{"formula": "D03 triiron silicide", "xc": "r2SCAN meta-GGA", "B0 [GPa]": 175}
{"formula": "calcium scandate", "sg": "No. 63", "case": "at 600 K", "xc": "r2SCAN meta-GGA", "wavenumber below which modes carry 50% of the heat in a polycrystal with 100 nm grains [cm⁻¹]": 140, "wavenumber below which modes carry 90% of the heat in a polycrystal with 100 nm grains [cm⁻¹]": 332}
{"formula": "I4/mcm Ta2Ni(110) on Pm-3m Ti3AlC(100)", "xc": "r2SCAN+rVV10", "ideal work of separation [J m⁻²]": 4.72, "shortest film–substrate distance [Å]": 2.18, "work function of Ta2Ni minus that of Ti3AlC [eV]": -0.42}
{"formula": "Ac2C2I", "sg": "No. 15", "xc": "r2SCAN+rVV10", "density of states at the Fermi level with spin-orbit coupling [per eV per atom]": 0.33}